DFT results

With r2SCAN+rVV10, we obtain for a (101)-oriented Be1 Fe1 Te2 surface (P-4m2) (remark: may be polar) a surface energy γ of 0.58 J m-2.
Calculations on the point defect Gd_Na in natrotantite (Na2Ta4O11) (under the most favorable growth conditions for the defect) with r2SCAN with HSE06 band edges (remark: further charges may be stable) yield a formation energy at the VBM for charge state +2 of -7.85 eV.